DFT results

r2SCAN+rVV10 gives the VRh3 (111) (Pm-3m)/ScB12 (111) (Fm-3m) interface a separation work of 6.02 J m-2, a d_min (film–substrate) of 2.19 Å and a work function difference (VRh3 minus ScB12) of -0.797 eV.

r2SCAN gives FeNi3Al4 (P4/mmm) an avg. spin mag. moment per Fe (own + induced) of 2.18 μ_B.

r2SCAN with HSE06 band edges predicts that Sb on Ge's site in MgGeP2 (I-42d) has a zero-phonon transition energy for hole capture by the q = 0 defect of 1.64 eV, an E_rel (h⁺ capture at q = 0) of 0.39 eV, a mean phonon energy of the q → q + 1 hole-capture transition with q = 0 of 27 meV, a Huang–Rhys factor (lower bound) for hole capture in the 0 charge state of 14.6, a classical barrier for nonradiative hole capture in charge state 0 of 1.00 eV and an emission peak energy for radiative hole capture in charge state 0 of 1.25 eV.

MACE-MPA-0 (machine-learned potential) predicts that Cu2Al2SeS3 (C2) has a G_H of 29.49 GPa, a VRH-averaged elastic modulus E of 78.09 GPa, a Voigt-Reuss-Hill Poisson ratio ν_VRH of 0.324, a polycrystalline longitudinal sound velocity of 5.486 km/s, a shear sound speed (polycrystalline) of 2.798 km/s and a Debye characteristic temperature from elastic data of 346.0 K.

HSE06 gives the nitrogen-vacancy pair (NO–VO) in cubic Y2O3 (remark: N_O–v_O(+5) may not be converged) an ε(5+/4+) − E_v of 0.45 eV and an E_c − ε(5+/4+) of 5.21 eV.

r2SCAN gives Ba2AgAl2 (C2/c) an incompressibility of 32 GPa.

r2SCAN+rVV10 predicts that the HfH2 (101) (I4/mmm)/HfSiO4 (100) (I4_1/amd) interface (remark: this method failed a lab check: work of separation) has a separation work of 1.39 J m-2.

r2SCAN gives Pd2Pt3Sn2 (C2/m) an ε_1 at 633 nm of -4.8 and an imaginary relative permittivity (2nk) at 633 nm of 19.

r2SCAN gives CaHfSi2O7 (C2) (at 600 K) a frequency ω at which the normalized cumulative κ_L reaches 50% of 85 cm⁻¹ and a frequency ω at which the normalized cumulative κ_L reaches 90% of 476 cm⁻¹.

r2SCAN predicts that Ti2Fe3Si (P6_3/mmc) has a ρ × λ (worst axis) of 31.9 ×10⁻¹⁶ Ω m² and a current spin polarization of 54 %.

r2SCAN+rVV10 predicts that InGaSeS2 (Cmc2_1) (at 600 K) has a frequency ω at which the normalized cumulative κ_L reaches 50% of 36 cm⁻¹ and a frequency ω at which the normalized cumulative κ_L reaches 90% of 97 cm⁻¹.

DD-r2SCANH predicts that CaAgTeF (P4/nmm) (-1% uniaxial strain along [001]) has a theoretical VBM–CBM gap of 2.6 eV.

r2SCAN+rVV10 shifted to the HSE06 gap predicts that KLiTe (P4/nmm) has a real part of the refractive index at 589 nm with the electric field perpendicular to c of 2.22 and a n_c(589 nm) of 2.23.

r2SCAN+U gives MgV8(PO4)12 (P1) an effective DOS N_v (T = 300 K) of 3.5e+20 cm⁻³, a splitting between the top valence band and the next same-spin band of 0.00 eV and an energy offset to the valence-band maximum of the other spin channel of 1.02 eV.

r2SCAN with HSE06 band edges predicts that Ge on Ca's site in CaGe2O5 (P-1) (in the growth that favours it most) (remark: further charges may be stable) has a midgap formation energy of 1.19 eV.

r2SCAN predicts that V2Pd3Pt4 (C2/m) has an average atomic basin volume of vanadium from Bader analysis of 9.4 Å³, an average atomic basin volume of palladium from Bader analysis of 14.7 Å³ and an average atomic basin volume of platinum from Bader analysis of 17.2 Å³.

r2SCAN predicts that Sr2Pt2In3Sn (Cm) has a Sr-4d N(E_F) per eV per Sr atom of 0.35, a Pt-5d N(E_F) per eV per Pt atom of 0.19, an In-5s N(E_F) per eV per In atom of 0.060, an In-5p N(E_F) per eV per In atom of 0.38, a Sn-5s N(E_F) per eV per Sn atom of 0.054 and a Sn-5p N(E_F) per eV per Sn atom of 0.37.

r2SCAN+rVV10 predicts that Y5Bi4Te (Immm) has a ρ × λ (worst axis) of 40.8 ×10⁻¹⁶ Ω m².

r2SCAN+rVV10 gives TlCeI4 (C2/m) a theoretical E_g (direct) of 1.03 eV.

HSE03 gives MgYRhCu (F-43m) a DOS within ~0.2 eV of E_F of 0.513 states/eV per atom and an average Fermi velocity of 6.287 10⁵ m/s.

PET-OMAD-S (machine-learned potential) predicts that ScAsSe3 (P21/m) has a cell volume per atom of 24 Å^3/atom.

r2SCAN predicts that La2Ni4InGe3 (P-4m2) has an ε_1 at 633 nm of -1.2 and an imaginary relative permittivity (2nk) at 633 nm of 14.

r2SCAN+rVV10 predicts that LiTl3Te2Se6 (C2/m) has a shortest Li–Se distance of 2.76 Å, a shortest Te–Se distance of 2.79 Å and a shortest Tl–Se distance of 3.16 Å.

r2SCAN predicts that HfNi9Al2 (P4/mmm) has an ε_1 at 633 nm of -9.5 and an imaginary relative permittivity (2nk) at 633 nm of 31.

PBEsol gives RbNa2H3 (Immm) (+1.5% uniaxial strain along [001], other dimensions held) a lowest zone-center optical phonon frequency (negative if imaginary) of 72.24 cm⁻¹.

r2SCAN+U predicts that SrCaVF6 (P-31c) has an energy above the ground-state hull of 74 meV/atom and a mass density of 3.41 g/cm3.

r2SCAN predicts that Ca2MgMoO6 (P2_1/c) has a square root of the per-axis mean-square displacement (MSD) of Ca at 0 K of 0.049 Å, a square root of the per-axis mean-square displacement (MSD) of Mg at 0 K of 0.048 Å, a square root of the per-axis mean-square displacement (MSD) of Mo at 0 K of 0.031 Å and a square root of the per-axis mean-square displacement (MSD) of O at 0 K of 0.056 Å.

r2SCAN gives YCu2B2C (I4/mmm) an interband ε_2 at 0.5 eV of 15, an interband ε_2 at 0.75 eV of 21, an interband ε_2 at 1 eV of 21, an interband ε_2 at 1.25 eV of 13, an interband ε_2 at 1.5 eV of 9.9 and an interband ε_2 at 2 eV of 11.

r2SCAN gives K4MgTi4Te9 (P3m1) (remark: the magnetic order is undecided) a total magnetic moment per atom of 0.2 μ_B/atom.

r2SCAN+rVV10 with HSE06 band edges gives Li2CeN2 (0001) (P-3m1) with a Zr (0001) (P6_3/mmc) overlayer (remark: this method failed a lab check: a barrier's change between two metals on one substrate) an electron Schottky barrier of 0.89 eV and a hole Schottky barrier of 1.79 eV.

r2SCAN gives Hf2CrRh (P4/mmm) an unscreened Drude plasma energy of 3.77 eV, a lowest bare plasma energy over all polarisations of 2.79 eV, a lowest plasmon frequency of 13.22 eV, a solar absorptance of an opaque sample of 43 %, a daylight transmittance of a 10 nm film of 27 % and a width of the hyperbolic region of 0.00 eV.

r2SCAN gives Sr3La2O6 (C2/m) a ΔH_f of -3.2 eV atom⁻¹.